DFT results

| Crystal | Space group | Method | Remark | Result |
|---|---|---|---|---|
| TiCrSrO6 | P-1, no. 2 | r2SCAN | - | cell volume V (Z = 8) 953.3 Å³ |
| BaVF6 | R-3 | PBEsol | - | unit-cell volume (hexagonal axes) 331.1 Å³; number of formula units Z 3 |
| Ga3Mn8Ge | Amm2, no. 38 | r2SCAN | - | unit cell volume (24 atoms) 374.9 Å³ |
| HfRu6Ge4 | P-6m2, no. 187 | PBEsol | - | cell volume (11 atoms) 163.1 Å³ |
| Zr2Y2O7 | Fd-3m, no. 227 | HSE06 | - | volume of the unit cell 1147 Å³; number of formula units Z 8 |
| Zn4Pd4ScYSr2 | C2/m, no. 12 | HISS | - | cell volume V (24 atoms) 527.7 Å³; volume per atom 21.99 Å³ |
| pyrochlore AgSbO3 | - | rev-vdW-DF2 | - | unit cell volume (Z = 16) 1114 Å³ |
| La2CF2 | P-3m1, no. 164 | rVV10 | - | unit cell volume (Z = 1) 92.66 Å³ |
| PtPdZn2 | Pmmm | WC | - | volume of the conventional unit cell 55.48 Å³; number of atoms in the cell 4 |
| Mg3N2 | R-3c | PET-OMat-S (machine-learned potential) | - | unit cell volume (hexagonal axes) 369.0 Å³; number of atoms in the cell 30 |
| PdNi3 | P4/nmm, no. 129 | r2SCAN | - | cell volume V (Z = 2) 93.76 Å³; volume per atom 11.72 Å³ |
| In3AlAs4 | P-43m, no. 215 | PBE | - | unit cell volume 222.1 Å³; number of formula units Z 1; volume per atom 27.76 Å³ |
| CoWZrSi2 | I-4m2, no. 119 | HSE06 | doubtful | unit-cell volume 153.3 Å³; number of atoms in the cell 10 |
| LiNaS2 | P63/mmc, no. 194 | LDA | - | unit cell volume 142.8 Å³; number of atoms in the cell 8 |
| TaSi4CGe4 | Imm2, no. 44 | r2SCAN | - | unit-cell volume 386.5 Å³; number of atoms in the cell 20 |
| Ir3V | Pm-3m, no. 221 | r2SCAN | - | unit-cell volume 55.28 Å³; number of atoms in the cell 4; volume per atom 13.82 Å³ |